[r2SCAN meta-GGA] rhombohedral MoLu₆O₁₂: heat of formation = -3.5 eV/atom
[r2SCAN+rVV10] Ba2SeCl2 (P-3m1): heat of formation = -2.7 eV/atom
[MS-B86bl] VHf₂Se₆ (R3̄) (remark: doubtful: it includes the strain energy of another functional's geometry): heat of formation = -1.0 eV/atom
[r2SCAN meta-GGA] Sn₅Zn₂Hg₃Cu₁₀S₂₀ (C2): heat of formation = -0.5 eV/atom
[r2SCAN meta-GGA] Mg2Ru5B4 (Pbam): heat of formation = -0.4 eV/atom
[r2SCAN meta-GGA] AgSr₂ (C2/m): heat of formation = -0.2 eV/atom
[r2SCAN meta-GGA] MnNdAsO (P4/nmm): heat of formation = -2.1 eV/atom
[r2SCAN meta-GGA] Mn2FeB4 (Pmmm): heat of formation = -0.3 eV/atom
[r2SCAN meta-GGA] OsSeS (P2₁3): heat of formation = -0.4 eV/atom
[BLYP] cobalt antimonate (P4₂/mnm): heat of formation = -1.2 eV/atom
[vdW-DF2] BiCu3S3 (P212121) (remark: it relaxed far from the starting structure): heat of formation = -0.3 eV/atom [observed: formation enthalpy = -209.9 kJ/mol (298 K, EMF)]
[r2SCAN meta-GGA] HfCaNa₂Se₄ (P2/m): heat of formation = -1.7 eV/atom
[r2SCAN meta-GGA] YRhBi (P-62m): heat of formation = -0.8 eV/atom
[r2SCAN meta-GGA] Hf₂CN (R3̄m): heat of formation = -1.6 eV/atom
[HSE06 hybrid DFT] TaO₅As (Cmc2₁): heat of formation = -2.1 eV/atom
[r2SCAN+rVV10] Zr₂HfB₆ (R3̄m): heat of formation = -1.1 eV/atom
[r2SCAN meta-GGA] K4ZnU3N8 (R-3m): heat of formation = -0.9 eV/atom
[SCAN+rVV10] Bi₂TiBa (Cmcm): heat of formation = -0.6 eV/atom
[r2SCAN+rVV10] Fr3K2H5 (C2/m): heat of formation = -0.2 eV/atom
[r2SCAN+rVV10] Fe₂SBr₂ (Cm): heat of formation = -0.6 eV/atom
[r2SCAN+SOC] tetragonal Nb₄N₃: heat of formation = -1.1 eV/atom
[r2SCAN meta-GGA] Be₂NiV₂Si (Cmcm): heat of formation = -0.5 eV/atom
[r2SCAN meta-GGA] In₂Pt₉Co (P4/mmm): heat of formation = -0.3 eV/atom
[r2SCAN meta-GGA] Y2Cu7Zn3 (P2/m): heat of formation = -0.3 eV/atom